{"formula": "Rb3NaZn2F9", "sg": "No. 164", "xc": "HSE06", "theoretical bandgap energy [eV]": 0.0}
{"formula": "Nb3SBr3Cl4", "sg": "No. 156", "xc": "r2SCAN+rVV10", "volume per atom [Å³ per atom]": 23}
{"formula": "C6H16Cl2N2Pd", "sg": "Cc", "xc": "r2SCAN+rVV10", "splitting of the top two valence bands [eV]": 0.00}
{"formula": "Sc6SbO12", "sg": "No. 148", "xc": "r2SCAN", "formation energy from the elements [eV per atom]": -3.3}
{"formula": "HfZrMoPd", "sg": "No. 216", "xc": "r2SCAN", "450 nm reflectance [%]": 51, "550 nm reflectance [%]": 57, "633 nm reflectance [%]": 60, "650 nm reflectance [%]": 62}
{"formula": "Nb6VRh", "sg": "No. 200", "xc": "r2SCAN", "Curie temperature [K]": 317, "mean-field ordering temperature [K]": 441, "θCW [K]": 441, "bandwidth of spin-wave excitations [meV]": 255}
{"formula": "K2Pb(CO3)2", "sg": "No. 166", "xc": "r2SCAN shifted to the HSE06 gap + SOC", "RI at 589 nm (polarization ⊥ c)": 1.83, "RI at 589 nm (along c)": 1.66}
{"formula": "YAl3N4", "sg": "No. 160", "xc": "r2SCAN", "calculated density [g cm⁻³]": 3.864, "avg. NN distance rNN [angstrom]": 1.928, "lattice parameter a [angstrom]": 3.218, "cell length c [angstrom]": 32.48, "mean distance between the yttrium site and the 4 closest atoms [angstrom]": 2.179}
{"formula": "K5MnCl8", "sg": "No. 65", "xc": "r2SCAN+U+rVV10", "volume per atom [Å³ per atom]": 33}
{"formula": "PaP2", "sg": "No. 129", "xc": "r2SCAN", "colour parameter L*": 78, "a* value": -1, "b*": -2, "CIELAB chroma": 2}
{"formula": "Zr4IrBi2", "sg": "I4/mcm", "xc": "r2SCAN", "n(Zr 4d) per atom summed over filled states": 3.1, "occupied Zr 4d band centre relative to EF [eV]": -1.98, "n(Ir 5d) per atom summed over filled states": 7.8, "occupied Ir 5d band centre relative to EF [eV]": -3.59, "n(Bi 6s) per atom summed over filled states": 1.7, "occupied Bi 6s band centre relative to EF [eV]": -11.23}
{"formula": "Fe3As2O8", "sg": "No. 2", "case": "(001) biaxial strain, ε = -1%", "xc": "HSE06", "total magnetic moment per atom [Bohr magnetons per atom]": 0.9}
{"formula": "Fr2KTlBr6", "sg": "No. 225", "xc": "HSE06", "theoretical bandgap energy [eV]": 2.6}
{"formula": "In2GaAsP2", "sg": "No. 8", "xc": "HSE06", "theoretical bandgap energy [eV]": 0.0}
{"formula": "P2TeS6", "sg": "No. 146", "case": "missing sulfur atom, 9b position, fractional coordinates 0, 0.68, 0.14", "xc": "DD-RSH-CAM", "remark": "further charges may be stable; From another starting structure this defect rearranged the whole cell, so a lower form exists, its energies are upper limits, and its levels may be wrong", "transition level ε(+2/0) measured from the VBM [eV]": 0.44, "transition level ε(+2/0) measured down from the CBM [eV]": 1.76, "transition level ε(0/−2) measured from the VBM [eV]": 1.11, "transition level ε(0/−2) measured down from the CBM [eV]": 1.09}
{"formula": "Sr2Ir4AlSi3", "sg": "P-4m2", "xc": "r2SCAN", "ρ × λ (worst axis) [×10⁻¹⁶ Ω m²]": 28.6}